DFT results

B2 iron monosilicide(110) / r2SCAN / hydrogen adsorption energy calculated with the r²SCAN functional -0.19 eV / nitrogen adsorption energy calculated with the r²SCAN functional -0.12 eV / hydrogen adsorption energy minus nitrogen adsorption energy with the r2SCAN meta-GGA functional -0.08 eV
LuHfC2(10-14) in R-3m, slab: large / r2SCAN / hydrogen adsorption energy calculated with the r²SCAN functional -1.43 eV / chlorine adsorption energy calculated with the r²SCAN functional -1.15 eV / hydrogen adsorption energy minus chlorine adsorption energy with the r2SCAN meta-GGA functional -0.28 eV